Computed values

According to DFT (PBEsol), ZrBeSi (P63/mmc) has a unit cell volume (6 atoms) of 85.56 Å³. At the DFT (r2SCAN) level, Mg2CdZn2Te5 (Imm2) shows a cell volume of 638.0 Å³, a number of formula units Z of 2 and a volume per atom of 31.90 Å³. According to DFT (PBE), B2 PtAl (Pm3̄m, #221) has a unit cell volume of 29.52 Å³ and a number of formula units Z of 1. According to r²SCAN+rVV10, C₂₂H₃₂N₂NiO₁₀ (P1, #1) has a unit cell volume (67 atoms) of 554.8 Å³. At the DFT (PBEsol) level, SrCaB4C4 (I422) shows a cell volume of 221.0 Å³ and a number of formula units Z of 2. According to r²SCAN+rVV10, C₁₂H₂₀Cl₂N₂OPt (P1̄, #2) has a cell volume V of 700.0 Å³ and a number of atoms in the cell of 76. At the DFT (PBEsol) level, Al1 K1 Se2 (C2, #5) shows a unit cell volume (Z = 4) of 536.2 Å³. According to DFT (PBEsol), Co1 Cu3 (Pm3̄m, #221) has a unit cell volume (4 atoms) of 44.53 Å³ and a volume per atom of 11.13 Å³.